Calculated properties

r2SCAN predicts that Pb(CO3)2 (Pa-3) has a unit cell volume (36 atoms) of 455.0 Å³. PBEsol gives ZrNbFe4 (No. 216) a unit cell volume of 315.7 Å³ and a number of atoms in the cell of 24. PBE gives Ti3As (No. 223) a unit cell volume of 126.7 Å³ and a number of atoms in the cell of 8. PBE gives hcp Al (P63/mmc) a unit cell volume of 33.25 Å³ and a number of atoms in the cell of 2. GFN1-xTB (tight binding) predicts that SiSn (No. 186) has a unit cell volume of 110.0 Å³, a number of formula units Z of 2 and a volume per atom of 27.50 Å³. r²SCAN+rVV10 predicts that LaH2Br (No. 166) has a unit cell volume (hexagonal axes) of 445.7 Å³, a number of formula units Z of 6 and a volume per atom of 18.57 Å³. r2SCAN predicts that NaTlZn2S4 (No. 166) has a unit cell volume (hexagonal axes, 24 atoms) of 504.2 Å³. PBEsol predicts that Pt2BeGa (No. 225) has a unit cell volume (Z = 4) of 209.9 Å³. HSE06 gives NiGa3 (No. 136) a unit cell volume (Z = 4) of 254.9 Å³ and a volume per atom of 15.93 Å³. rVV10 gives cuprous aluminum chloride (No. 82) (remark: doubtful: it relaxed to a cell whose proportions differ from the given one's by over 8%) a unit cell volume of 283.7 Å³ and a number of atoms in the cell of 12. LDA predicts that Cd2Sn3O8 (No. 12) has a unit cell volume (Z = 2) of 343.6 Å³. r²SCAN+rVV10 predicts that Tl2PbO2 (Pna21) has a unit cell volume of 450.2 Å³ and a number of formula units Z of 4. PBEsol predicts that VNbCN (No. 156) has a unit cell volume (4 atoms) of 39.11 Å³ and a volume per atom of 9.777 Å³. PBE+D3(BJ) predicts that WMoS4 (No. 164) has a unit cell volume of 208.1 Å³ and a number of atoms in the cell of 12. r²SCAN+rVV10 gives C6H4BO2Br (C2/c) a unit cell volume (Z = 4) of 641.8 Å³. MACE-MPA-0 (machine-learned potential) predicts that TiTaCo2AlNi3 (No. 25) has a unit cell volume (Z = 1) of 100.8 Å³.